Simulation summary

Hf3Mg in contact with ZrO2
functional: r2SCAN with HSE06 band edges
remark: a learned potential made the glass; doubtful
p-type barrier height: 4.282 eV

interface between Mo(110) and KBr(110) (rock salt type)
functional: r2SCAN+rVV10 with HSE06 band edges
n-type barrier height: 1.46 eV